First-principles data

TaSi (Immm, No. 71) was studied in r2SCAN, where its mean Bader basin volume (Ta) equals 15.7 Å³ and its mean Bader basin volume (Si) equals 17.1 Å³.

Within r2SCAN+U+rVV10, CdCl2-type NiCl₂ (temp. 300 K) is found to have a lattice thermal conductivity within one 100 nm grain (a) of 11 W/(m K), a lattice thermal conductivity within one 100 nm grain (b) of 11 W/(m K) and a lattice thermal conductivity within one 100 nm grain (c) of 0.88 W/(m K).

Within r2SCAN with HSE06 band edges, β-Ga₂O₃(010) with a WN overlayer (remark: this method failed its lab check) is found to have an electron barrier of 0.54 eV and a hole barrier of 3.65 eV.

CuSi (Immm) (at 2.5 GPa) was studied in HSE06, where its lowest optical phonon at the zone centre (negative if imaginary) equals 74.48 cm⁻¹.

K₄NpO₁₀S₂Cl (P2/c, No. 13) was studied in r2SCAN+U, where its computed band gap equals 2.7 eV.

Within PBEsol, anatase TiO2 (I41/amd) (+4.5% shear strain between [001] and [100]) (remark: doubtful: the differences between the cells may be largely numerical noise or rounding) is found to have a lowest optical phonon at the zone centre (negative if imaginary) of 133.7 cm⁻¹.

Within r2SCAN, Pt₉Zr₂Hf (P4/mmm, No. 123) is found to have a mean Bader charge (Hf) of 2.01 e, a mean Bader charge (Zr) of 1.97 e and a mean Bader charge (Pt) of -0.66 e.

Nb₂C (Pnma, No. 62) was studied in r2SCAN, where its density equals 7.78 g/cm³, its energy above competing phases equals -65 meV/atom, its cohesive energy equals 7.40 eV/atom and its states at Fermi level equals 0.20 per eV per atom. Experiment gives Nb2C (hexagonal) a density of 7.8 g/cm³ (298 K). Experiment gives Nb2C (hexagonal, P63/mmc) a cohesive energy of 8.1 eV per atom (atomization energy from thermochemical data at 298 K).

Al₈NiY₂ (P4/mmm, No. 123) was studied in r2SCAN, where its states at the Fermi level per eV per atom of its element (Y 4d) equals 0.42, its states at the Fermi level per eV per atom of its element (Ni 3d) equals 0.23 and its states at the Fermi level per eV per atom of its element (Al 3p) equals 0.18.

GaZn₂Rh₄Fe (P4/mmm, No. 123) was studied in r2SCAN, where its shear modulus equals 93.7 GPa, its Young's modulus equals 244 GPa, its Poisson ratio equals 0.30, its density equals 10.4 g/cm³, its hydrostatic bulk modulus equals 208 GPa and its universal anisotropy index equals 0.33.

Y₅SeS₅ (C2/m, No. 12) was studied in r2SCAN, where its bulk modulus equals 78 GPa.

Within HSE06 + SOC, electron carriers in AgK₂Sb (Cmcm, No. 63) is found to have a Seebeck coefficient at 600 K (doping 1e+18 per cm³) of -497 μV/K, a Seebeck coefficient at 600 K (doping 1e+19 per cm³) of -302 μV/K, a Seebeck coefficient at 600 K (doping 1e+20 per cm³) of -133 μV/K and a Seebeck coefficient at 600 K (doping 1e+21 per cm³) of -77 μV/K.

Rb5Gd2Sc3O10 (Cmcm) was studied in r2SCAN+U, at the ground state's structure, where its estimated depth of Ce³⁺'s 5d level below the conduction band equals 0.29 eV.

double perovskite TaYSr₂O₆ was studied in B3LYP, where its energy of formation equals -3.5 eV per atom.

Within HSE06 + SOC, holes in In2WO6 (P42/mnm) is found to have a Seebeck coefficient at 600 K (doping 1e+18 per cm³) of 682 μV/K, a Seebeck coefficient at 600 K (doping 1e+19 per cm³) of 484 μV/K, a Seebeck coefficient at 600 K (doping 1e+20 per cm³) of 290 μV/K and a Seebeck coefficient at 600 K (doping 1e+21 per cm³) of 130 μV/K.

Within r2SCAN, KCa₂(HPO₄)(H₂PO₄)₃·2H₂O (P1, No. 1) is found to have a strongest infrared line of 2542 cm-1, a strongest infrared line's intensity of 6013 km/mol, a total infrared intensity of 46401 km/mol and a highest polar longitudinal frequency of 3624 cm-1.